Calculated properties

Within DFT-r2SCAN, ThCr2Si2-type BaPd2As2 is found to have a formation energy from the elements of -0.83 eV atom⁻¹.